{"formula": "CaLaAlO4", "sg": "I4mm", "xc": "DFT (r2SCAN)", "crystal density [g/cc]": 5.31, "formation energy ΔEcp relative to the most competing phases [meV/atom]": 29}
{"formula": "K4Li3Be3(BF4)F12", "sg": "Cc", "xc": "DFT (r2SCAN)", "ε_inf": 1.71}